- CaYPd4Au2 (space group I4/mmm), wavelength: 633, thickness: 10: PBEsol, for the best-conducting or the mean polarisation energy of the lowest plasmon for the best-conducting or the mean polarisation 8.52 eV
- MoMg₂SrN₄ (space group I4̄2m): r2SCAN meta-GGA density 4.33 g/cm³, energy above competing phases 52 meV/atom, cohesive energy 4.74 eV/atom
- TaAcBa₂O₆ (space group I4/m): HSE06 hybrid DFT computed band gap 5.11 eV
- ZnBe2MoN4 (space group Pc): r2SCAN+rVV10 formation energy -0.75 eV per atom